First-principles data

Task: estimate the r²SCAN result for SrZnO2 (Pnma) (temperature: 300, carriers: electrons, doping: 19).
Answer: electron mobility μe at 300 K along the second-highest-mobility axis (AMSET) 91 cm2/V·s, Fröhlich scattering fraction for electrons in the impurity-free crystal at 300 K 99 %, inverse electron lifetime due to polar phonons in the impurity-free crystal at 300 K 52.9 per ps, AMSET-calculated mobility at 300 K for an electron concentration of 10¹⁹ cm⁻³ 95 cm2/V·s, n-type electrical conductivity from AMSET at a carrier density of 10¹⁹ cm⁻³ and T = 300 K 153 S/cm and AMSET power factor at 300 K and optimal electron doping along the most favourable axis 3.7 μW/(cm K²)